r2SCAN+U run on MnZn2TeO6 (space group C2/c, No. 15) finished: elastic constant (C46) = 3.4 GPa
r2SCAN run on W2AgYO8 (space group P2/c, No. 13) finished: elastic constant (C46) = 15.9 GPa
r2SCAN+U run on Fe21O23 (space group P1, No. 1) finished: elastic constant (C45) = -1.7 GPa, elastic constant (C46) = 2.1 GPa, elastic constant (C56) = -2.2 GPa
r2SCAN run on La3Ag11 (space group Immm) finished: elastic constant (C11) = 112 GPa, elastic constant (C12) = 67.9 GPa, elastic constant (C13) = 59.9 GPa, elastic constant (C22) = 101 GPa, elastic constant (C23) = 66.6 GPa, elastic constant (C33) = 94.8 GPa
r2SCAN run on Sc4Mg3Co2 (space group P2/m) finished: elastic constant (C44) = 36.2 GPa, elastic constant (C55) = 46.2 GPa, elastic constant (C66) = 27.7 GPa, elastic constant (C15) = 8.0 GPa, elastic constant (C25) = 3.8 GPa, elastic constant (C35) = -7.9 GPa
r2SCAN run on Y6Sr7SeF30 (space group R-3, No. 148) finished: elastic constant (C15) = -4.1 GPa
r2SCAN run on Ru2MgCaGe2 (space group P4mm, No. 99) finished: elastic constant (C11) = 157 GPa, elastic constant (C12) = 40.1 GPa, elastic constant (C13) = 58.5 GPa, elastic constant (C33) = 116 GPa, elastic constant (C44) = 31.8 GPa, elastic constant (C66) = 75.4 GPa
r2SCAN run on La10S19 (space group P4_2/n, No. 86) finished: elastic constant (C11) = 132 GPa, elastic constant (C12) = 45.5 GPa, elastic constant (C13) = 46.4 GPa, elastic constant (C33) = 139 GPa, elastic constant (C44) = 35.1 GPa, elastic constant (C66) = 42.5 GPa
r2SCAN run on Rb3AsO4 (space group Pnma, No. 62) finished: elastic constant (C11) = 52.9 GPa, elastic constant (C12) = 24.4 GPa, elastic constant (C13) = 29.8 GPa, elastic constant (C22) = 53.9 GPa, elastic constant (C23) = 24.0 GPa, elastic constant (C33) = 52.7 GPa
r2SCAN run on Cr3B4 (space group Immm, No. 71) finished: elastic constant (C44) = 187 GPa, elastic constant (C55) = 240 GPa, elastic constant (C66) = 226 GPa
r2SCAN run on MnCu2S3 (space group Fdd2, No. 43) finished: elastic constant (C11) = 108 GPa, elastic constant (C12) = 53.4 GPa, elastic constant (C13) = 69.9 GPa, elastic constant (C22) = 106 GPa, elastic constant (C23) = 69.3 GPa, elastic constant (C33) = 92.0 GPa
r2SCAN+U and HSE06 run on SrCr2SnO6 (space group R3) finished: elastic constant (C11) = 319 GPa, elastic constant (C12) = 136 GPa, elastic constant (C13) = 103 GPa, elastic constant (C33) = 237 GPa, elastic constant (C44) = 91.2 GPa, elastic constant (C14) = -2.5 GPa